At the DFT (r2SCAN) level, trigonal intermetallic Sc3Mg2Pd4 (space group P-3m1, no. 164) shows an average Bader volume per Sc atom of 11.9 Å^3, an average Bader volume per Mg atom of 6.2 Å^3 and an average Bader volume per Pd atom of 27.9 Å^3.
According to DFT (r2SCAN), CoRhIr (space group P3m1) has an average Bader volume per Co atom of 10.4 Å^3, an average Bader volume per Rh atom of 13.9 Å^3 and an average Bader volume per Ir atom of 15.0 Å^3.
At the r2SCAN+rVV10 level, Pb3Te2Cl2 (space group C2/m) shows an average Bader volume per Pb atom of 26.8 Å^3, an average Bader volume per Te atom of 46.1 Å^3 and an average Bader volume per Cl atom of 33.2 Å^3.
According to DFT (r2SCAN), La2CrN3 (space group C2/c) has an average Bader volume per La atom of 19.4 Å^3, an average Bader volume per Cr atom of 9.4 Å^3 and an average Bader volume per N atom of 14.5 Å^3.
According to DFT (r2SCAN), orthorhombic intermetallic TiPd5Au6 (space group Cmmm, no. 65) has an average Bader volume per Ti atom of 9.6 Å^3, an average Bader volume per Pd atom of 15.5 Å^3 and an average Bader volume per Au atom of 17.7 Å^3.
According to DFT (r2SCAN), EuNi5In (space group R-3m) has an average Bader volume per Eu atom of 16.9 Å^3, an average Bader volume per Ni atom of 13.2 Å^3 and an average Bader volume per In atom of 18.2 Å^3.
At the DFT (r2SCAN) level, tetragonal PrRh2Si2 (praseodymium rhodium silicide) (space group I4/mmm, no. 139) shows an average Bader volume per Pr atom of 18.9 Å^3, an average Bader volume per Rh atom of 18.8 Å^3 and an average Bader volume per Si atom of 14.7 Å^3.
At the r2SCAN+rVV10 level, SiSe2 (space group P21/c) shows an average Bader volume per Si atom of 8.3 Å^3 and an average Bader volume per Se atom of 37.5 Å^3.
According to DFT (r2SCAN), monoclinic BaPt2SbAs (space group P2_1/m, no. 11) has an average Bader volume per Ba atom of 24.4 Å^3, an average Bader volume per Pt atom of 23.6 Å^3, an average Bader volume per Sb atom of 23.3 Å^3 and an average Bader volume per As atom of 19.0 Å^3.
According to DFT (r2SCAN), Zr6In2Al (space group P-62m) has an average Bader volume per Zr atom of 19.8 Å^3, an average Bader volume per In atom of 29.6 Å^3 and an average Bader volume per Al atom of 24.7 Å^3.
According to DFT (r2SCAN), orthorhombic intermetallic Pt2RhAl (space group Cmmm, no. 65) has an average Bader volume per Pt atom of 18.9 Å^3, an average Bader volume per Rh atom of 14.4 Å^3 and an average Bader volume per Al atom of 5.4 Å^3.
According to DFT (r2SCAN), cubic ordered W0.5Mo0.5Mn2 (space group F-43m, no. 216) has an average Bader volume per W atom of 18.0 Å^3, an average Bader volume per Mo atom of 16.2 Å^3 and an average Bader volume per Mn atom of 11.8 Å^3.
At the DFT (r2SCAN) level, monoclinic intermetallic Sr2Ca3Pt4 (space group P2_1/c, no. 14) shows an average Bader volume per Sr atom of 19.8 Å^3, an average Bader volume per Ca atom of 13.9 Å^3 and an average Bader volume per Pt atom of 35.9 Å^3.
According to DFT (r2SCAN), monoclinic PdGeBi (space group C2/m, no. 12) has an average Bader volume per Pd atom of 20.5 Å^3, an average Bader volume per Ge atom of 18.7 Å^3 and an average Bader volume per Bi atom of 28.0 Å^3.
At the DFT (r2SCAN) level, tetragonal Mg2RhH5 (magnesium rhodium hydride) (space group P4/nmm, no. 129) shows an average Bader volume per Mg atom of 5.8 Å^3, an average Bader volume per Rh atom of 22.6 Å^3 and an average Bader volume per H atom of 7.4 Å^3.
At the r2SCAN+U level, tetragonal BaLuCuFeO5 (space group P4mm, no. 99) shows an average Bader volume per Ba atom of 22.2 Å^3, an average Bader volume per Lu atom of 11.5 Å^3, an average Bader volume per Cu atom of 9.7 Å^3, an average Bader volume per Fe atom of 8.4 Å^3 and an average Bader volume per O atom of 12.5 Å^3.